Calculated properties

According to DFT (r2SCAN), Ca2Ni4PtGe3 (#115) has a mean atomic volume of 16.2 Å3/atom.
At the DFT (r2SCAN) level, Sm2AlGe3 (#62) shows a mean atomic volume of 22.0 Å3/atom.